{"formula": "TiVGe2", "sg": "Cmmm", "xc": "PBEsol", "unit cell volume [Å³]": 118.0, "number of formula units Z": 2, "volume per atom [Å³]": 14.75}
{"formula": "Cu2GaAlO4", "sg": "P-3m1", "xc": "vdW-DF-cx", "volume of the unit cell [Å³]": 84.85, "number of formula units Z": 1}
{"formula": "Rb2AcBiS4", "sg": "P2/m, no. 10", "xc": "PBEsol", "cell volume (8 atoms) [Å³]": 239.5}
{"formula": "Hg4Zn2Se5Te", "sg": "P3m1, no. 156", "xc": "r2SCAN", "conventional cell volume [Å³]": 339.3, "number of formula units Z": 1}
{"formula": "W2O5", "sg": "P2/m", "xc": "r²SCAN+U", "unit cell volume (14 atoms) [Å³]": 188.3, "volume per atom [Å³]": 13.45}
{"formula": "Y2O2S", "sg": "Pnma, no. 62", "xc": "r2SCAN", "volume of the unit cell (20 atoms) [Å³]": 327.6}
{"formula": "K2AuTlI6", "sg": "P4/mmm, no. 123", "xc": "PBE", "cell volume V (10 atoms) [Å³]": 442.1, "volume per atom [Å³]": 44.21}
{"formula": "KUO2(AsO4)", "sg": "Cmme, no. 67", "xc": "PBE", "cell volume (36 atoms) [Å³]": 732.6}
{"formula": "IrSbSe4", "sg": "Pnma, no. 62", "xc": "vdW-DF-cx", "cell volume [Å³]": 544.8, "number of atoms in the cell": 24}
{"formula": "Au2Cu3", "sg": "R-3m", "xc": "LDA", "unit cell volume (hexagonal axes, 15 atoms) [Å³]": 212.2, "volume per atom [Å³]": 14.15}
{"formula": "SrNiPdIn5", "sg": "Imm2, no. 44", "xc": "r2SCAN", "unit-cell volume (16 atoms) [Å³]": 366.1, "volume per atom [Å³]": 22.88}
{"formula": "CsAgRuBr3Cl3", "sg": "P1, no. 1", "xc": "PET-OMat-S (machine-learned potential)", "volume of the unit cell (Z = 1) [Å³]": 326.5, "volume per atom [Å³]": 36.28}
{"formula": "Zr3Ga", "sg": "Pm-3m", "xc": "r2SCAN", "unit cell volume [Å³]": 81.92, "number of atoms in the cell": 4}
{"formula": "LaNaO2", "sg": "R-3m, no. 166", "xc": "PET-OMAD-S (machine-learned potential)", "unit-cell volume (hexagonal axes) [Å³]": 237.7, "number of formula units Z": 3}
{"formula": "Ca2Cu2PAs", "sg": "P-6m2", "xc": "mBEEF", "unit cell volume [Å³]": 116.9, "number of formula units Z": 1, "volume per atom [Å³]": 19.48}
{"formula": "InGaSeTe", "sg": "P3m1, no. 156", "xc": "PET-MAD-S 1.6+D3(BJ) (machine-learned potential)", "volume of the unit cell [Å³]": 238.2, "number of formula units Z": 2, "volume per atom [Å³]": 29.77}
{"formula": "FeCoPt", "sg": "P63/mmc, no. 194", "xc": "r2SCAN", "unit cell volume (6 atoms) [Å³]": 77.16}
{"formula": "Co6NbTe4", "sg": "P4/mmm", "xc": "r2SCAN", "unit cell volume [Å³]": 216.8, "number of formula units Z": 1, "volume per atom [Å³]": 19.71}
{"formula": "In2SnBi2", "sg": "C2/m, no. 12", "xc": "r²SCAN+rVV10", "volume of the unit cell [Å³]": 582.4, "number of atoms in the cell": 20, "volume per atom [Å³]": 29.12}
{"formula": "Pd4Cu3Ge", "sg": "I4/mmm, no. 139", "xc": "r2SCAN", "unit cell volume [Å³]": 215.8, "number of formula units Z": 2, "volume per atom [Å³]": 13.49}
{"formula": "PtSe2", "sg": "P-3m1, no. 164", "xc": "LAK", "unit cell volume (3 atoms) [Å³]": 72.30}
{"formula": "Ni3GaC", "sg": "Pm-3m, no. 221", "xc": "SOGGA", "volume of the conventional unit cell (Z = 1) [Å³]": 51.65}
{"formula": "HfCdMg2", "sg": "P4/mmm, no. 123", "xc": "HSE06", "volume of the conventional unit cell (Z = 1) [Å³]": 84.38, "volume per atom [Å³]": 21.09}
{"formula": "Fr2AuSbCl6", "sg": "Fm-3m", "xc": "r²SCAN+rVV10", "unit-cell volume (Z = 4) [Å³]": 1207}